First-principles data

compound; space group; method; remark; result
MnFe2F8; I-42m; LDA+U; not the ground state; net magnetic moment 15.00 μB/formula unit
K2OsCl4F2; I4/mmm; r2SCAN+rVV10; -; total spin moment per formula unit 0.00 μB